First-principles data

MPB, on r2SCAN with the gap of HSE06 predicts that chalcopyrite CuAlSe2 (I-42d, #122) has a least pitch of two waveguides at 1550 nm of 1580 nm.